{"compound": "a-Si₀.₄₆C₀.₂N₀.₃₄ (2.736 g/cm3)", "method": "r2SCAN+rVV10", "remark": "a learned potential made the glass; the glass is under strong stress", "P [GPa]": -10.9}
{"compound": "amorphous C78H22 at 2.063 g/cm³", "method": "r2SCAN+rVV10", "remark": "a learned potential made the glass", "P [GPa]": 1.8}
{"compound": "a-C₀.₉₂H₀.₀₈ (3.156 g/cm3)", "method": "r2SCAN+rVV10", "remark": "a learned potential made the glass; the glass is under strong stress", "P [GPa]": 14.8}